r2SCAN meta-GGA predicts that the arsenic-arsenic pair (As(Te)–As(Te)) in cubic CdTe (remark: a lower state of As_Te–As_Te(-1) may be missing; a lower state of As_Te–As_Te(+1) may be missing) has a transition level above valence band (+1/-1) of 0.14 eV.

r2SCAN+rVV10 with HSE06 band edges predicts that an antimony dopant on a selenium site in HfSe₃ [P2₁/m] (site 2e at 0.61 0.25 0.83) has a transition level above valence band (+2/+1) of 0.13 eV, a transition level below conduction band (+2/+1) of 0.82 eV, a transition level above valence band (+1/0) of 0.33 eV, a transition level below conduction band (+1/0) of 0.61 eV, a transition level above valence band (0/-1) of 0.75 eV and a transition level below conduction band (0/-1) of 0.19 eV.

r2SCAN with HSE06 band edges predicts that Ge vacancy in Cu2HgGeSe2S2 [C2] has a transition level above valence band (+2/0) of 0.27 eV and a transition level below conduction band (+2/0) of 0.49 eV.

HSE06 hybrid DFT predicts that a magnesium vacancy in Mg₂HgTe₃ [Cc] (site 4a at 0.0 0.25 0.5) (remark: further charges may be stable) has a transition level above valence band (+2/0) of 0.62 eV, a transition level below conduction band (+2/0) of 1.46 eV, a transition level above valence band (0/-2) of 0.75 eV and a transition level below conduction band (0/-2) of 1.32 eV.

DD-RSH-CAM predicts that a thallium dopant on a lead site in massicot (PbO) (remark: further charges may be stable) has a transition level above valence band (+1/-1) of 1.33 eV and a transition level below conduction band (+1/-1) of 2.05 eV.

r2SCAN with HSE06 band edges gives Si on Ga's site in Ag2CdZn3Ga2S8 [P1] (site 1a at 0.98 0.99 0.51) a transition level above valence band (+1/0) of 2.63 eV and a transition level below conduction band (+1/0) of 0.04 eV.

HSE06 hybrid DFT gives interstitial scandium in Sc₄In₂O₉ [P-3c1] (remark: further charges may be stable) a transition level above valence band (+3/+2) of 3.92 eV, a transition level below conduction band (+3/+2) of 1.51 eV, a transition level above valence band (+2/+1) of 4.88 eV and a transition level below conduction band (+2/+1) of 0.55 eV.

DD-RSH-CAM predicts that hydrogen at an interstitial site in ordered Cd₀.₅Zn₀.₅Se [Pmn2₁] has a transition level above valence band (+1/-1) of 1.79 eV and a transition level below conduction band (+1/-1) of 0.62 eV.

HSE06 hybrid DFT predicts that interstitial Cu in amorphous La2O3 (mean over sites) (remark: this method failed its lab check; a learned potential made the glass) has a transition level above valence band (+3/+2) of 0.72 eV, a transition level below conduction band (+3/+2) of 4.03 eV, a transition level above valence band (+2/+1) of 1.52 eV, a transition level below conduction band (+2/+1) of 3.22 eV, a transition level above valence band (+1/0) of 4.09 eV and a transition level below conduction band (+1/0) of 0.66 eV.

HSE06 hybrid DFT gives the aluminum-lithium pair (Al(Mg)–Li(Mg)) in periclase (MgO) a transition level above valence band (+1/0) of 0.06 eV and a transition level below conduction band (+1/0) of 6.48 eV.

HSE06 hybrid DFT predicts that a manganese dopant on a gallium site in amorphous InGaZnO₄ (mean over sites) (remark: this method failed its lab check; a learned potential made the glass; often metastable) has a transition level above valence band (0/-1) of 2.87 eV and a transition level below conduction band (0/-1) of -0.18 eV.

r2SCAN+rVV10 with HSE06 band edges predicts that an arsenic dopant on a selenium site in K₂GeSe₃ [P-1] (site 2i at 0.28 0.96 0.47) has a transition level above valence band (+1/0) of 0.76 eV, a transition level below conduction band (+1/0) of 1.90 eV, a transition level above valence band (0/-1) of 1.37 eV and a transition level below conduction band (0/-1) of 1.29 eV.

r2SCAN with HSE06 band edges gives a copper vacancy in Y₃CuO₆ [P-1] a transition level above valence band (-1/-3) of 1.51 eV and a transition level below conduction band (-1/-3) of 0.75 eV.

r2SCAN+rVV10 with HSE06 band edges gives I on Te's site in MgBe2Te3 [Cc] (site 4a at 0.36 0.4 0.1) a transition level above valence band (+1/0) of 2.33 eV, a transition level below conduction band (+1/0) of 0.43 eV, a transition level above valence band (0/-1) of 2.46 eV and a transition level below conduction band (0/-1) of 0.30 eV.

r2SCAN with HSE06 band edges gives a sulfur vacancy in AgGaSeS [I2₁2₁2₁] a transition level above valence band (+2/0) of 0.67 eV, a transition level below conduction band (+2/0) of 1.19 eV, a transition level above valence band (0/-1) of 1.47 eV and a transition level below conduction band (0/-1) of 0.40 eV.

HSE06 hybrid DFT gives Sn on In's site in AgCuInGaTe4 [I-4] a transition level above valence band (+1/0) of 0.74 eV, a transition level below conduction band (+1/0) of 0.36 eV, a transition level above valence band (0/-1) of 1.04 eV and a transition level below conduction band (0/-1) of 0.07 eV.